First-principles data

At the r²SCAN+SOC level, CoZn6 (Fm-3m, No. 225) shows an orbital moment of Co for a-axis magnetisation of 0.047 μB.
At the r²SCAN+SOC level, YCo2In5 (Immm, No. 71) shows an orbital moment of Co for a-axis magnetisation of 0.080 μB.
According to r²SCAN+SOC, CoV2S4 (C2/m, No. 12) has a m_orb(Co) for M ∥ b of 0.080 μB and a m_orb(V) for M ∥ b of -0.017 μB.
According to r²SCAN+SOC, VMn4Co10Ge5 (R-3m, No. 166) has a vanadium orbital moment m_orb for S ∥ c of 0.008 μB and an orbital moment of V for a-axis magnetisation of 0.007 μB.
At the r²SCAN+SOC level, Rb2CuMnSe4 (Fddd) shows a m_orb(Cu) for M ∥ b of 0.022 μB, a m_orb(Mn) for M ∥ b of 0.016 μB, a m_orb(Se) for M ∥ b of 0.002 μB, a copper orbital moment m_orb for S ∥ c of 0.020 μB, a manganese orbital moment m_orb for S ∥ c of 0.016 μB and a selenium orbital moment m_orb for S ∥ c of 0.001 μB.
According to r²SCAN+SOC, CrHfTiO6 (P4_2nm, No. 102) has a chromium orbital moment m_orb for S ∥ c of -0.033 μB and an orbital moment of Cr for a-axis magnetisation of -0.035 μB.
According to r²SCAN+SOC, Ni2Rh2Ir (R-3m, No. 166) has a nickel orbital moment m_orb for S ∥ c of 0.066 μB and an orbital moment of Ni for a-axis magnetisation of 0.061 μB.
According to r²SCAN+SOC, VPd7 (I4/mmm, No. 139) has a vanadium orbital moment m_orb for S ∥ c of 0.000 μB.
According to r²SCAN+SOC, CuFe2O4 (P4_122, No. 91) has a copper orbital moment m_orb for S ∥ c of 0.079 μB and an orbital moment of Cu for a-axis magnetisation of 0.028 μB.
At the r²SCAN+SOC level, Li5VO(PO4)2 (Ibam, No. 72) shows a vanadium orbital moment m_orb for S ∥ c of -0.034 μB and a m_orb(V) for M ∥ b of -0.025 μB.
According to r²SCAN+SOC, WFeRhPt (I-4m2, No. 119) has an iron orbital moment m_orb for S ∥ c of 0.089 μB, a platinum orbital moment m_orb for S ∥ c of 0.009 μB and an orbital moment of Fe for a-axis magnetisation of 0.068 μB.
At the r²SCAN+SOC level, CaCo2Ga2B (P4/mmm, No. 123) shows an orbital moment of Co for a-axis magnetisation of 0.020 μB and an orbital moment of B for a-axis magnetisation of 0.001 μB.
According to r²SCAN+SOC, KNaVSe3 (C2/c, No. 15) has a m_orb(V) for M ∥ b of -0.001 μB and a V orbital magnetic moment (spin quantization axis along [0.77 0 1]) of -0.022 μB.
According to r²SCAN+SOC, TiMnRu2 (P4/mmm, No. 123) has a titanium orbital moment m_orb for S ∥ c of -0.004 μB and an orbital moment of Ti for a-axis magnetisation of -0.004 μB.
At the r²SCAN+SOC level, TiV2Ni9 (P4/mmm, No. 123) shows a vanadium orbital moment m_orb for S ∥ c of -0.010 μB.
At the r²SCAN+SOC level, MgHfCoPt (F-43m, No. 216) shows a cobalt orbital moment m_orb for S ∥ c of 0.049 μB, a platinum orbital moment m_orb for S ∥ c of 0.030 μB and an orbital moment of Co for a-axis magnetisation of 0.052 μB.